DFT results

HSE06+D3 gives In7GaSe4S4 in P3m1 (under 0.5 GPa) a computed band-gap energy of 1.42 eV.
LDA (VWN) predicts that the (110) surface of LiI in Fm-3m (8.4 Å film) has a computed band-gap energy of 3.66 eV. Experimentally, bulk LiI (Fm-3m) has a band gap of 5.9 eV.